GFN1-xTB (tight binding) predicts that Ga₃Al₂As₄Sb (R3m) has a lowest optical phonon at the zone centre (negative if imaginary) of 22.64 cm⁻¹.

r2SCAN+rVV10 shifted to the HSE06 gap predicts that Cs₃Mg₂CdCl₉ (P3̄m1) has an onset of direct absorption at 1 per μm of 4.92 eV, a calculated onset above band gap of 0.29 eV, an onset of direct absorption at 10 per μm of 7.36 eV, a direct absorption at 589 nm of 0.00 per μm and an efficiency of an ideal solar cell 0.5 μm thick by direct absorption of 0.0 %.

r2SCAN + spin-orbit coupling predicts that holes in Ca₂HfZrN₄ (P2/m) (remark: The undoped crystal's own electrons and holes change the coefficient by 10 μV/K or more up to 10¹⁸ per cm³ at 900 K, and the second set's often at heavier doping and lower temperature too. Those values hang on the gap, and on giving electrons and holes the same relaxation time. r2SCAN usually makes a gap too narrow. HSE06 gives these bands a gap of 1.37 eV) has a highest power factor over relaxation time (300 K) of 6.1 ×10¹⁰ W/(m K² s), a highest power factor over relaxation time (600 K) of 20 ×10¹⁰ W/(m K² s) and a highest power factor over relaxation time (900 K) of 45 ×10¹⁰ W/(m K² s).

r2SCAN+rVV10 predicts that La₃AsN (C2/m) has a states at the Fermi level of 0.46 per eV per atom.

HSE06+BSE predicts that GeO₂ (germanium(IV) oxide) (Ama2) has a binding energy of the lowest direct exciton of 1.091 eV and a refractive index at 589 nm with excitons of 1.705. When GeO2 (amorphous) is measured, the refractive index is 1.607 (at 589 nm).

r2SCAN+rVV10 predicts that In₃Sb (P6₃/mmc) has a colour CIELAB (L*) of 93, a colour CIELAB (a*) of 0.00, a colour CIELAB (b*) of -1 and a colour CIELAB (C*) of 1.

r2SCAN+rVV10 predicts that ZnCN₂ (zinc carbodiimide) (R3̄m) has a density of 4.18 g/cm³, an energy above competing phases of 28 meV/atom and a cohesive energy of 4.87 eV/atom.

PBEsol+SOC gives TaTi₂MoP₄ (Pmm2) a density of states within about 0.2 eV of the Fermi level of 0.656 states/eV per atom, a largest spin moment on one atom of 0.217 μB and a largest orbital moment on one atom, in size of 0.002 μB.